First-principles data

We ran optB88-vdW on MoO2 [Pa-3] (remark: another spin order may be lower) and found that its magnetic moment is 1.78 μB/formula unit.

We ran r2SCAN+rVV10 on Bi2IrO7 [Cmmm] (remark: the magnetic order is undecided) and found that its magnetic moment is 1.41 μB/formula unit.

We ran GGA-PBEsol on polar Dion–Jacobson phase CsNdNb2O7 (remark: 4f moments left out) and found that its magnetic moment is 0.00 μB/formula unit.

When Na7Li2Ca3O4 [P-3m1] is calculated with r²SCAN, the magnetic moment is 0.00 μB/formula unit.

When Gd3As2Bi [P-3m1] is calculated with PBEsol+U+SOC (remark: another spin order may be lower), the magnetic moment is 21.00 μB/formula unit.

We ran r²SCAN on NaCu4S4 [P-3m1] and found that its magnetic moment is 0.00 μB/formula unit.

When Li4I3Br [I-42m] is calculated with GGA-PBE, the magnetic moment is 0.00 μB/formula unit.

We ran PBE+U on Na4CuFeF8 [I4/mcm] (remark: another spin order may be lower) and found that its magnetic moment is 5.00 μB/formula unit.

When Tl16Hg7PtTe16 [P1] is calculated with r2SCAN+rVV10, the magnetic moment is 0.00 μB/formula unit.

We ran r²SCAN on Nb3O4N2 [I4/mcm] and found that its magnetic moment is 0.00 μB/formula unit.

We ran GGA-PBE on Eu2PCl [R-3m] and found that its magnetic moment is 13.99 μB/formula unit.

We ran HSE on MoO3 (molybdenum(VI) oxide) [P2_1/c] and found that its magnetic moment is 0.00 μB/formula unit.

We ran r²SCAN on CsCuZrTe3 [Cmcm] and found that its magnetic moment is 0.00 μB/formula unit.

When Ti2CoCu3Al2 [Pn-3m] is calculated with GGA-PBE, the magnetic moment is 0.00 μB/formula unit.

We ran r²SCAN on LaMg2Ga2 [P4/mmm] and found that its magnetic moment is 0.00 μB/formula unit.

When TiTaC2 [R-3m] is calculated with r²SCAN, the magnetic moment is 0.00 μB/formula unit.

We ran HSE on Cr2NiZn [P4/mmm] and found that its magnetic moment is 0.00 μB/formula unit.

We ran r²SCAN on Sc3IrC4 [C2/m] and found that its magnetic moment is 0.00 μB/formula unit.

We ran r²SCAN on LiTa4Os5 [C2/m] and found that its magnetic moment is 0.00 μB/formula unit.

We ran r²SCAN on Cu4TiTe4 [R3m] and found that its magnetic moment is 0.00 μB/formula unit.

We ran r²SCAN on MgPdC [P4/mmm] and found that its magnetic moment is 0.00 μB/formula unit.

When inverse perovskite Ba3PbO is calculated with r²SCAN, the magnetic moment is 0.00 μB/formula unit.

We ran r²SCAN on BaVS3 (barium vanadium sulfide) [Cmc2_1] (remark: the magnetic order is undecided) and found that its magnetic moment is 0.00 μB/formula unit.

When Ta2Fe3Mn [R-3m] is calculated with r²SCAN, the magnetic moment is 7.53 μB/formula unit.